Q: What does r²SCAN+U give for Ag3NiF6 (P21/c)?
A: The cell volume V (Z = 2) is 267.6 Å³.